Calculated properties

the F-43m AlAs(110)/Pm-3m SrTiO3(110) interface was studied in r2SCAN+rVV10 with HSE06 band edges, where its valence offset (film less substrate) equals 3.17 eV and its conduction offset (film less substrate) equals 1.81 eV.
Within r2SCAN+rVV10 with HSE06 band edges, the F-43m BeTe(110)/I4/mmm Sr2TiO4(001) interface is found to have a valence offset (film less substrate) of -0.257 eV and a conduction offset (film less substrate) of -1.41 eV.
the P-4m2 Si3Ge(112) [diamond structure (110)]/F-43m GaAs(110) interface was studied in r2SCAN+rVV10 with HSE06 band edges, where its valence offset (film less substrate) equals -0.0145 eV and its conduction offset (film less substrate) equals -0.495 eV.
Within r2SCAN+rVV10, Fd-3m Si(110) on F-43m SiGe(110), fit 2 (remark: this method missed its lab check) is found to have a valence offset (film less substrate) of -0.38 eV and a conduction offset (film less substrate) of -0.32 eV. Measurements on the interface of Si with Si0.5Ge0.5 find a valence band offset of 360 meV (Si0.5Ge0.5's edge is the higher, film, strained, on unstrained Si (y = 0), error 60 meV, in situ x-ray photoemission) and a conduction band offset of 165 meV (Si0.5Ge0.5's edge is the higher, film, strained superlattice, on Si0.75Ge0.25 buffer, thermally activated vertical transport).
the F-43m GaAs(110)/C2/c ZrMo2O8(001) interface was studied in r2SCAN+rVV10 with HSE06 band edges, where its valence offset (film less substrate) equals 4.02 eV and its conduction offset (film less substrate) equals 0.99 eV.
I4/m Ga2Te5(101) on R-3m RbPrSe2(10-14) was studied in r2SCAN+rVV10 with HSE06 band edges (remark: 4f levels left out), where its valence offset (film less substrate) equals 0.229 eV and its conduction offset (film less substrate) equals -0.790 eV.
the F-43m BeTe(100)/I-42d ZnSiAs2(100) interface, lattice match 4 was studied in HSE06 (remark: not checked against measurements), where its valence offset (film less substrate) equals 0.33 eV and its conduction offset (film less substrate) equals 1.02 eV.
the Fm-3m Li2Te(111)/P-1 Bi4O7(010) interface was studied in r2SCAN+rVV10 with HSE06 band edges, where its valence offset (film less substrate) equals 1.31 eV and its conduction offset (film less substrate) equals 2.14 eV.